According to SevenNet-l3i5 (machine-learned potential), chalcopyrite zinc silicon phosphide (I4̄2d) has a unit cell volume of 309.7 Å³ and a number of formula units Z of 4.
At the DFT (LDA) level, LaRhAl4Si2 (P4/mmm) shows a volume of the unit cell (Z = 1) of 139.8 Å³.
According to DFT (LDA), the Mg-Sn compound MgSn₃ (Pm3̄m) has a unit cell volume of 96.53 Å³, a number of atoms in the cell of 4 and a volume per atom of 24.13 Å³.
At the r2SCAN+rVV10 level, CaSc₂S₄ (calcium scandium sulfide) (Pnma) shows a cell volume V (Z = 4) of 575.1 Å³ and a volume per atom of 20.54 Å³.
According to r2SCAN+rVV10, BiHgI₅ (bismuth mercury iodide) (P4/n) has a cell volume V (14 atoms) of 582.4 Å³ and a volume per atom of 41.60 Å³.
At the r2SCAN+U level, CuMn2AlO6 (C2/c) shows a cell volume (Z = 4) of 428.8 Å³.
According to r2SCAN+rVV10, Na₂UI₆ (sodium uranium iodide) (R3̄) has a cell volume V (hexagonal axes) of 1070 Å³ and a number of formula units Z of 3.
According to DFT-PBE, the Nb-Mo-Os compound Nb₄MoOs₃ (Im3̄m) has a volume of the conventional unit cell of 260.8 Å³ and a number of atoms in the cell of 16.
At the DFT-PBEsol level, GeZrTi₂O₈ (I4̄m2) shows a unit cell volume of 278.1 Å³ and a number of atoms in the cell of 24.
At the DFT-r2SCAN level, Ca₂AlNbO₆ (calcium aluminum niobium oxide) (I4/m) shows a unit cell volume of 221.8 Å³ and a number of formula units Z of 2.
At the r2SCAN+D3(BJ) level, NbMo₃Se₇Te (P3m1) shows a conventional cell volume (12 atoms) of 256.3 Å³ and a volume per atom of 21.36 Å³.
According to DFT-PBE, YFe2 (P63/mmc) has a unit cell volume (12 atoms) of 193.9 Å³.